DFT results

r²SCAN+rVV10 run on platinum ditelluride/1L-Sb₂Te₃ finished: energy per unit area to separate the interface into unrelaxed slabs = 0.281 J/m2, vertical distance between the monolayer and the surface = 3.411 angstrom, contact work function = 4.415 eV, vacuum level change (sheet-covered minus bare surface) = -0.045 eV
GGA-PBEsol run on Ga₄C₂SSe (I-4, #82) finished: C13 = 81.93 GPa, C33 = 160.8 GPa, C44 = 85.73 GPa, Poisson's ratio (Voigt–Reuss–Hill average) = 0.256, longitudinal wave velocity of the polycrystalline aggregate = 6.025 km s⁻¹, speed of sound (shear waves, polycrystal) = 3.451 km s⁻¹
r²SCAN run on ZnPt₂Mn (P4/mmm, #123) finished: average interband contribution to Im(ε) in the 800–2500 nm range = 35
Boltzmann equation in r²SCAN+rVV10 run on ScSbS₃ (P2₁/m, #11) finished: proportion of κL due to wave-like phonon tunnelling at 300 K (Boltzmann equation, r2SCAN) = 3.67 %, κL,max/κL,min at 300 K (r2SCAN, BTE) = 6.67, worst-direction phonon thermal conductivity kph at 300 K (Boltzmann transport, r2SCAN) = 1.31 W/(m·K), average phonon linewidth-to-frequency ratio at 300 K from the Boltzmann transport equation with r2SCAN = 1.67 %, r²SCAN+rVV10 κl,avg at T = 300 K = 5.22 W/(m·K)
GGA-PBEsol run on Sb₃AlAs₄ (P3m1, #156), cell parameters taken from In₃AlAs₄ finished: frequency of the lowest Γ-point optical mode (negative values denote imaginary frequencies) = -40.18 cm⁻¹
r²SCAN+rVV10 run on YTb₂Cs₃Te₆ (C2/m, #12) finished: m*h,b = 0.38 m0, m*h,a = 0.38 m0, hole effective mass perpendicular to the ab plane = 2.7 m0
r²SCAN+rVV10 run on TiCr₂K₂Se₆ (C2/m, #12) finished: m*h,a = 0.63 m0, m*h,b = 0.65 m0, hole effective mass perpendicular to the ab plane = 16 m0
r²SCAN run on V₂NdK₃O₈ (P2₁/m, #11), (100) surface plane, top layer a half layer of K, then O, from the bulk band edges (remark: 4f levels left out) finished: surface ionization potential = 5.10 eV
r²SCAN run on Al₃NiCa₂ (P6₃/mmc, #194), (0001) surface plane, top layer a half layer of Ni, then Ca finished: E_vac − EF = 2.10 eV
r²SCAN run on Na₂BSO₄F₃ (P-1, #2) finished: modulus of rigidity = 16.0 GPa, modulus of elasticity in tension = 40.8 GPa, Poisson's ratio σ = 0.27, density ρ = 2.69 g/cc, modulus of hydrostatic compression = 26.9 GPa, universal elastic anisotropy (AU) = 2.4
r²SCAN shifted to the HSE06 gap run on Mo₂Cu₃O₉ (P-1, #2) finished: long-wavelength refractive index = 2.08, ε_inf = 4.35, optical constant n at 589 nm = 2.16, Δn (long-wavelength limit) = 0.131, Δn(589 nm) = 0.164, Abbe number Vd = 19
r²SCAN run on Sr₂Li₂AsP (P-6m2, #187) finished: energy above hull (E_hull) = 3 meV per atom, cohesive energy per atom = 3.35 eV/atom, density ρ = 3.55 g/cc
SevenNet-0 (machine-learned potential) run on CaGaBSnO₆ (R3, #146) finished: cell volume per atom = 12.5 Å³ per atom
r²SCAN+U run on CuCo₂P₂O₈ (P-1, #2), calculated at 300 K finished: κ_lat (a axis) = 11 W/(m·K), phonon thermal conductivity along b = 9.8 W/(m·K), c-axis phonon thermal conductivity kph = 8.3 W/(m·K)
r²SCAN with HSE06 band edges run on Ru3Al2Si3 (P-1), Al on Si's site, site 2i at 0.46 0.58 0.65, in the growth that favours it most finished: formation energy (EF = Eg/2) = -0.12 eV
r²SCAN+rVV10 run on GST124(0001) covered by SrGa₄(101) finished: closest atomic contact across the interface = 2.68 angstrom, interface dipole Δ = -2.16 eV
r²SCAN run on TiZr₃As₂P₂ (P3m1, #156) finished: volume-normalized absorption cross section of a small nanosphere in water (400–700 nm) = 14 μm²/μm³, volume-normalized absorption cross section of a small nanosphere in water (700–1350 nm) = 5.8 μm²/μm³
r²SCAN run on TiP-type HfAs finished: Drude plasma energy = 3.1 eV, root mean square electron velocity on the Fermi surface = 0.48 ×10⁶ m/s, ħω_ln = 13 meV, coupling-weighted RMS phonon energy = 16 meV, product λ⟨ω²⟩ of electron-phonon coupling strength and mean-square phonon energy = 72 meV², energy below which phonons contribute 50% of the EPC constant λ = 13 meV
r²SCAN with HSE06 band edges run on Al₂GaCu₃Se₆ (C2, #5), Ga antisite on the Al site, Wyckoff site 2a, (x, y, z) = (0, 0.5, 0), atomic chemical potentials minimizing the defect formation energy finished: defect formation energy ΔHD,q (q = 0, EF = EV) = 0.00 eV, defect formation energy ΔHD,q (q = -1, EF = EV) = 2.92 eV
HSE run on Nb₄Ti (C2/m, #12), (110) surface plane, film thickness 13.0 Å finished: E_vac − EF = 3.98 eV
r²SCAN run on Sn₂Ca₅P₆ (Pbam, #55) finished: dE_g/dP = 21.6 meV/GPa, calculated V(dE_g/dV) = -1.13 eV, calculated derivative of the smallest direct gap with respect to ln V = 0.03 eV, modulus of hydrostatic compression = 52.5 GPa
GGA-PBEsol run on ZnPtF₄ (I-4, #82) finished: E_form = -1.49 eV/atom
r²SCAN run on Ir₂MgGe₂ (P4/nmm, #129) finished: orbital-resolved DOS at EF for Ir 5d (eV⁻¹ per Ir atom) = 0.34, orbital-resolved DOS at EF for Ge 4s (eV⁻¹ per Ge atom) = 0.047, orbital-resolved DOS at EF for Ge 4p (eV⁻¹ per Ge atom) = 0.27
r²SCAN+U run on V₂CdO₄ (I4₁/a, #88) finished: mean Cd Bader volume = 16.4 Å3, mean V Bader volume = 8.2 Å3, mean O Bader volume = 12.5 Å3